Calculated properties

intermetallic VNiZn (Pmmn, no. 59) | DFT (r2SCAN) | energy above hull 55 meV/atom | cohesive energy 3.75 eV/atom | states at Fermi level 0.63 per eV per atom | unenhanced Sommerfeld coefficient 4.47 mJ/(mol K²) | density 7.83 g/cm³
intermetallic Sc8Fe2Ag (Imm2, no. 44) | DFT (r2SCAN) | energy above hull 82 meV/atom | cohesive energy 4.05 eV/atom | states at Fermi level 0.77 per eV per atom | unenhanced Sommerfeld coefficient 20.0 mJ/(mol K²) | density 4.19 g/cm³
hafnium cobalt arsenide HfCoAs (Pnma, no. 62), (100) face, slab thickness = 9.6 Å | PBEsol+DMFT | electronic heat capacity coefficient γ 4.374 mJ/(mol K²)
K2TeSe3 (P21/c) | r²SCAN+rVV10, harmonic, at constant volume | harmonic heat capacity at 298 K by r2SCAN 144.6 J/(mol K)
sodium silver manganese bromide Na2AgMnBr6 (P1, no. 1) | r²SCAN+U+rVV10 | energy above hull 39 meV/atom | states at Fermi level 0.17 per eV per atom | unenhanced Sommerfeld coefficient 4.0 mJ/(mol K²) | density 4.26 g/cm³
praseodymium cobalt germanide PrCoGe3 (I4mm, no. 107) | PBEsol+DMFT | electronic heat capacity coefficient γ 4.380 mJ/(mol K²)
Mg2InBi (P21/m) | r²SCAN+rVV10 | energy above hull 92 meV/atom | cohesive energy 2.35 eV/atom | states at Fermi level 0.28 per eV per atom | unenhanced Sommerfeld coefficient 2.60 mJ/(mol K²) | density 6.12 g/cm³ | formation energy with spin-orbit coupling -0.131 eV/atom
ordered Mg0.5Cd0.5Se0.25Te0.75 (Fmm2, no. 42) | DFT (PBEsol) | lowest optical phonon at the zone centre (negative if imaginary) 41.57 cm⁻¹ | mean electronic relative permittivity 6.799 | mean linear thermal expansion coefficient at 300 K 4.007 10⁻⁶/K | mean Grüneisen parameter at 300 K 0.401 | heat capacity at constant pressure at 300 K 47.72 J/(mol K) | entropy at 298.15 K 84.16 J/(mol K)
Cs2PdH4 (P42/mnm) | r²SCAN+rVV10 | isochoric heat capacity (50 K) 57.4 J/(mol K) | isochoric heat capacity (100 K) 71.4 J/(mol K) | isochoric heat capacity (200 K) 89.6 J/(mol K) | isochoric heat capacity (298 K) 105.7 J/(mol K) | isochoric heat capacity (600 K) 138.6 J/(mol K) | isochoric heat capacity (1000 K) 156.8 J/(mol K)
chalcopyrite In0.5Ga0.5Sb | r²SCAN+rVV10 | volume at 300 K 31.58 Å³/atom | density at 300 K 5.63 g/cm³ | static bulk modulus 50 GPa | bulk modulus at 0 K 50 GPa | bulk modulus at 300 K 49 GPa | heat capacity at constant pressure at 300 K 48.2 J/(mol K)
strontium magnesium palladium antimonide Sr2MgPd4Sb3 (P-4m2, no. 115) | DFT (r2SCAN) | energy above hull 2 meV/atom | cohesive energy 3.79 eV/atom | states at Fermi level 0.42 per eV per atom | unenhanced Sommerfeld coefficient 9.9 mJ/(mol K²) | density 7.21 g/cm³ | formation energy with spin-orbit coupling -0.856 eV/atom
BiLa4Te2S (P2/m, no. 10) | r²SCAN+rVV10 | energy above hull 48 meV/atom | cohesive energy 5.27 eV/atom | states at Fermi level 0.50 per eV per atom | unenhanced Sommerfeld coefficient 9.36 mJ/(mol K²) | density 6.76 g/cm³ | formation energy with spin-orbit coupling -1.822 eV/atom
intermetallic Mg15Bi (P-6m2, no. 187) | DFT (r2SCAN) | energy above hull 36 meV/atom | cohesive energy 1.76 eV/atom | states at Fermi level 0.37 per eV per atom | unenhanced Sommerfeld coefficient 13.9 mJ/(mol K²) | density 2.59 g/cm³ | formation energy with spin-orbit coupling -0.009 eV/atom
sodium gallium selenide NaGaSe2 (R-3m, no. 166) | DFT (PBEsol) | lowest optical phonon at the zone centre (negative if imaginary) 89.43 cm⁻¹ | mean linear thermal expansion coefficient at 300 K 20.61 10⁻⁶/K | thermal expansion coefficient across the c axis at 300 K 18.89 10⁻⁶/K | thermal expansion coefficient along the c axis at 300 K 24.05 10⁻⁶/K | mean Grüneisen parameter at 300 K 1.556 | heat capacity at constant pressure at 300 K 98.88 J/(mol K)
Mg2PdIn2 (I4/mmm) | DFT (r2SCAN) | energy above hull 58 meV/atom | cohesive energy 2.80 eV/atom | states at Fermi level 0.42 per eV per atom | unenhanced Sommerfeld coefficient 4.90 mJ/(mol K²) | density 6.19 g/cm³
strontium zinc arsenide SrZn2As2 (P-3m1, no. 164) | r²SCAN, harmonic, at constant volume | harmonic heat capacity at 298 K by r2SCAN 119.5 J/(mol K)
intermetallic Ag3Au4Ga4 (P-1, no. 2) | DFT (r2SCAN) | energy above hull 79 meV/atom | cohesive energy 3.14 eV/atom | states at Fermi level 0.29 per eV per atom | unenhanced Sommerfeld coefficient 7.5 mJ/(mol K²) | density 12.13 g/cm³ | formation energy with spin-orbit coupling -0.090 eV/atom
MgSb4O9 (P2/c, no. 13) | r²SCAN, quasi-harmonic to first order, at constant pressure, with the electrons' part, if any | heat capacity at constant pressure at 300 K by r2SCAN 267 J/(mol K)
intermetallic HfNb (Cmmm, no. 65) | PBEsol+DMFT | electronic heat capacity coefficient γ 9.266 mJ/(mol K²)
intermetallic TiInBi (Fddd, no. 70) | DFT (r2SCAN) | energy above hull 91 meV/atom | cohesive energy 3.25 eV/atom | states at Fermi level 0.67 per eV per atom | unenhanced Sommerfeld coefficient 4.74 mJ/(mol K²) | density 8.64 g/cm³ | formation energy with spin-orbit coupling -0.102 eV/atom
La3RhBi (Cmcm) | r²SCAN+rVV10 | energy above hull 65 meV/atom | cohesive energy 5.05 eV/atom | states at Fermi level 0.88 per eV per atom | unenhanced Sommerfeld coefficient 10.35 mJ/(mol K²) | density 7.82 g/cm³ | formation energy with spin-orbit coupling -0.828 eV/atom
Ti3HfCN3 (Pm-3m, no. 221) | DFT (r2SCAN) | lowest optical phonon at the zone centre (negative if imaginary) 200.1 cm⁻¹ | mean linear thermal expansion coefficient at 300 K 6.349 10⁻⁶/K | mean Grüneisen parameter at 300 K 1.796 | heat capacity at constant pressure at 300 K 150.96 J/(mol K) | entropy at 298.15 K 128.56 J/(mol K)
VLiP2O7 (P2_1, no. 4) | r²SCAN+U | isochoric heat capacity (50 K) 19 J/(mol K) | isochoric heat capacity (100 K) 59 J/(mol K) | isochoric heat capacity (200 K) 130 J/(mol K) | isochoric heat capacity (298 K) 174 J/(mol K) | isochoric heat capacity (600 K) 235 J/(mol K) | isochoric heat capacity (1000 K) 258 J/(mol K)
cobalt boride Co2B (I4/mcm, no. 140), at 8 GPa | PBEsol+DMFT | electronic heat capacity coefficient γ 31.20 mJ/(mol K²); vs expt.: Co2B (I4/mcm) at ambient pressure: Sommerfeld coefficient = 13.401 mJ/(mol K²)
SrS3 (P-421m) | DFT (r2SCAN) | vibrational entropy (50 K) 14.8 J/(mol K) | vibrational entropy (100 K) 45.6 J/(mol K) | vibrational entropy (200 K) 95.2 J/(mol K) | vibrational entropy (298 K) 130.0 J/(mol K) | vibrational entropy (600 K) 196.0 J/(mol K) | vibrational entropy (1000 K) 246.0 J/(mol K)
hafnium niobium nitride HfNb2N3 (P-6m2, no. 187) | PBEsol+DMFT | electronic heat capacity coefficient γ 3.834 mJ/(mol K²)
ordered ZrNiCuGa0.5Al0.5 (P-4m2, no. 115) | DFT (r2SCAN) | energy above hull 42 meV/atom | cohesive energy 4.85 eV/atom | states at Fermi level 0.37 per eV per atom | unenhanced Sommerfeld coefficient 3.52 mJ/(mol K²) | density 7.56 g/cm³
intermetallic RhBi4 (P4/nbm, no. 125) | r²SCAN+rVV10 | energy above hull 57 meV/atom | cohesive energy 3.28 eV/atom | states at Fermi level 0.55 per eV per atom | unenhanced Sommerfeld coefficient 6.50 mJ/(mol K²) | density 11.58 g/cm³ | formation energy with spin-orbit coupling -0.040 eV/atom; vs expt.: RhBi4 (phase not stated): density = 11.02 g/cm³ (powder, 293 K, annealed at 250 C, immersion in CCl4)
intermetallic MgAuGa (Pnma, no. 62) | DFT (r2SCAN) | energy above hull 0.0 meV/atom | cohesive energy 3.10 eV/atom | states at Fermi level 0.30 per eV per atom | unenhanced Sommerfeld coefficient 2.13 mJ/(mol K²) | density 8.93 g/cm³ | formation energy with spin-orbit coupling -0.466 eV/atom
pseudobrookite TiFe2O5 | r²SCAN+U | vibrational entropy (50 K) 4.8 J/(mol K) | vibrational entropy (100 K) 27.2 J/(mol K) | vibrational entropy (200 K) 85.6 J/(mol K) | vibrational entropy (298 K) 140.0 J/(mol K) | vibrational entropy (600 K) 259.2 J/(mol K) | vibrational entropy (1000 K) 356.0 J/(mol K); vs expt.: standard entropy = 37.4 cal/(mol K) (298 K)
manganese iron tungsten oxide Mn2FeWO6 (P1, no. 1) | r²SCAN+U | isochoric heat capacity (50 K) 33 J/(mol K) | isochoric heat capacity (100 K) 88 J/(mol K) | isochoric heat capacity (200 K) 161 J/(mol K) | isochoric heat capacity (298 K) 197 J/(mol K) | isochoric heat capacity (600 K) 233 J/(mol K) | isochoric heat capacity (1000 K) 243 J/(mol K)
YSc2InC (P4/mmm) | DFT (r2SCAN) | energy above hull 27 meV/atom | cohesive energy 5.18 eV/atom | states at Fermi level 0.08 per eV per atom | unenhanced Sommerfeld coefficient 1.00 mJ/(mol K²) | density 4.96 g/cm³